Task: estimate the MACE-MPA-0 (machine-learned potential) result for LaSi2NbO8 (space group I-4m2).
Answer: unit cell volume 294.0 Å³ and number of atoms in the cell 24

Task: estimate the r²SCAN result for orthorhombic Nb₂W₂Mo (space group Fmm2).
Answer: cell volume 331.8 Å³ and number of atoms in the cell 20

Q: What does PBE+D3(BJ) give for TiHfSe4 (space group P-6m2)?
A: The unit cell volume is 135.9 Å³ and the number of formula units Z is 1.

Task: estimate the r²SCAN result for tetragonal Na₂PdH₆ (space group P4₂/mnm).
Answer: conventional cell volume 212.0 Å³, number of atoms in the cell 18 and volume per atom 11.78 Å³

Task: estimate the r2SCAN+rVV10 result for rhombohedral AlZr₂Se₆ (space group R3̄m).
Answer: cell volume (hexagonal axes) 675.0 Å³, number of atoms in the cell 27 and volume per atom 25.00 Å³

Q: What does PET-OMAD-S (machine-learned potential) give for Nb2CSi (space group P63/mmc)?
A: The conventional cell volume (8 atoms) is 109.7 Å³ and the volume per atom is 13.72 Å³.

Q: What does r²SCAN give for PdBi (space group R3)?
A: The unit cell volume (hexagonal axes) is 526.6 Å³ and the number of formula units Z is 12.

Task: estimate the HSE06+D3 result for rhombohedral K₄ZnBi₂ (space group R3̄m).
Answer: unit-cell volume (hexagonal axes, Z = 3) 872.5 Å³ and volume per atom 41.55 Å³

Task: estimate the GGA-PBEsol result for Fe2Co3PtNi2 (space group Pmmm).
Answer: unit cell volume (Z = 1) 89.89 Å³ and volume per atom 11.24 Å³

Q: What does r²SCAN give for orthorhombic Ca₃IrN₃ (space group Cmcm)?
A: The cell volume is 435.1 Å³ and the number of formula units Z is 4.

Task: estimate the r²SCAN result for orthorhombic Ni₆GaGe₂Sb (space group Pmc2₁).
Answer: volume of the unit cell 263.4 Å³ and number of atoms in the cell 20

Q: What does r2SCAN+rVV10 give for Cs2PtI4 (space group P42/mnm)?
A: The unit cell volume (14 atoms) is 676.6 Å³ and the volume per atom is 48.33 Å³.

Task: estimate the r2SCAN+rVV10 result for monoclinic RbNi₂P₂ (space group C2/m).
Answer: unit cell volume 195.5 Å³ and number of atoms in the cell 10

Task: estimate the r2SCAN+rVV10 result for tetragonal IrIn₂₀Sb₁₉ (space group I4̄).
Answer: unit cell volume 2734 Å³, number of formula units Z 2 and volume per atom 34.17 Å³

Q: What does PET-OMAD-S (machine-learned potential) give for wurtzite aluminum antimonide?
A: The conventional cell volume (4 atoms) is 116.5 Å³.

Task: estimate the rVV10 result for monoclinic VSnTe₄ (space group P2/m) (remark: not the ground state).
Answer: unit cell volume (6 atoms) 181.0 Å³ and volume per atom 30.16 Å³